Hf (0001)/Na3Sb (0001) interface by r²SCAN+rVV10 with HSE06 band edges (remark: this method failed a lab check: a barrier's change between two metals on one substrate) → electron barrier -0.08 eV, hole barrier 0.96 eV
SrI2·H2O (Pnma, No. 62) by r2SCAN → volume 23.8 Å³/atom
Zn0.25Mn0.75V2O4 (I41/a, No. 88), random alloy by r²SCAN+U → mean sizes of spin moments in atomic spheres (Mn) 4.02 μB, mean sizes of spin moments in atomic spheres (V) 1.51 μB
HfPd5Cu2 (I4/mmm, No. 139) by r2SCAN → interband ε2 (3 eV) 14, interband ε2 (5 eV) 6.7
SrY2S4 (Cmcm) by HSE06 → calculated least direct gap 2.57 eV, calculated band gap with spin-orbit coupling 2.23 eV [experiment: SrY2S4 (orthorhombic, Pnma): band gap = 3.1 eV]
YBiO3 (C2/m, No. 12), holes by r²SCAN with spin–orbit coupling → highest power factor over relaxation time (300 K) 10 ×10¹⁰ W/(m K² s), highest power factor over relaxation time (600 K) 18 ×10¹⁰ W/(m K² s), highest power factor over relaxation time (900 K) 24 ×10¹⁰ W/(m K² s)
Ti4Ru5In (P4/mmm, No. 123) by r2SCAN → electrons per atom (filled shells, Ti 3d) 2.7, band centre from the Fermi level (filled shells, Ti 3d) -2.41 eV, electrons per atom (filled shells, Ru 4d) 7.4, band centre from the Fermi level (filled shells, Ru 4d) -2.51 eV, electrons per atom (filled shells, In 5s) 1.0, band centre from the Fermi level (filled shells, In 5s) -6.60 eV
TlSb (C2/m, No. 12) by r²SCAN+rVV10 → mean Bader basin volume (Tl) 30.1 Å³, mean Bader basin volume (Sb) 32.9 Å³
KNaNdTaO5 (P4/nmm), F on O's site, site 8j at 0.02 0.02 0.67 by DD-RSH-CAM (remark: further charges may be stable; 4f levels left out) → transition level above valence band (+1/0) 6.11 eV, transition level below conduction band (+1/0) 0.71 eV, transition level above valence band (0/-1) 6.40 eV, transition level below conduction band (0/-1) 0.41 eV
MgTiCu4 (P4/mmm, No. 123), neutral Ti antisite on the Cu site (TiCu) (9-fold site), 24-atom simulation cell by MS1 → density of states within about 0.4 eV of the Fermi level 0.522 states/eV per atom, spin polarisation near the Fermi level 14.76 %, largest spin moment on one atom 1.160 μB
Na6CoS4 (P63mc, No. 186) by r2SCAN → electrons per atom (filled shells, Co 3d) 7.5, band centre from the valence band top (filled shells, Co 3d) -2.21 eV, electrons per atom (filled shells, S 3p) 5.3, band centre from the valence band top (filled shells, S 3p) -2.12 eV
Ca3FeN3 (P63/m, No. 176) by HSE06 → calculated band gap 0.00 eV
Mg3B7O13S (I-4c2) by r²SCAN shifted to the HSE06 gap → refractive index at long wavelengths 1.72, electronic permittivity 2.97, refractive index at 589 nm 1.81, birefringence at long wavelengths 0.012, birefringence at 589 nm 0.025, onset of direct absorption at 1 per μm 2.15 eV
CsLaP4O12 (P21, No. 4) by r²SCAN with spin–orbit coupling → valence spin splitting 4 meV, conduction spin splitting 6 meV
H2Ca2O3 (P-3m1, No. 164) by ωB97X → calculated band gap 10.41 eV
TiSn3S6Te2 (P3m1) by rVV10 → lowest optical phonon at the zone centre (negative if imaginary) 16.54 cm⁻¹
In6Se7 (P21/m, No. 11) by r²SCAN+rVV10 → elastic constant (C11) 72.7 GPa, elastic constant (C12) 28.7 GPa, elastic constant (C13) 29.0 GPa, elastic constant (C22) 82.5 GPa, elastic constant (C23) 28.5 GPa, elastic constant (C33) 57.4 GPa
Ba6TeS4 (Cmcm, No. 63) by r²SCAN+rVV10 → elastic constant (C44) 11.8 GPa, elastic constant (C55) 20.3 GPa, elastic constant (C66) 30.0 GPa
FePdAs (Pm, No. 6) by r2SCAN → density 8.54 g/cm³, energy above competing phases 157 meV/atom, cohesive energy 3.96 eV/atom, states at Fermi level 0.21 per eV per atom
La4CuZnRh2O12 (P-1, No. 2) by r²SCAN+U → mean Bader charge (La) 2.17 e, mean Bader charge (Cu) 1.23 e, mean Bader charge (Zn) 1.39 e, mean Bader charge (Rh) 1.55 e, mean Bader charge (O) -1.20 e
Mg2Ge2As3P (C2, No. 5) by PET-OMAD-S (machine-learned potential) → formation energy -0.25 eV/atom
Sr2Pt4In3Ge (P-4m2, No. 115) by r2SCAN → absorption of a small sphere in water (400 to 700 nm) 28 μm²/μm³, absorption of a small sphere in water (700 to 1350 nm) 4.8 μm²/μm³
CaAuAs (P-6m2, No. 187), +4.5% strain applied along the [1-100] axis by PBEsol → volume 22.5 Å³/atom
K3UCl6 (P21/c, No. 14) by HSE06 → calculated band gap 3.13 eV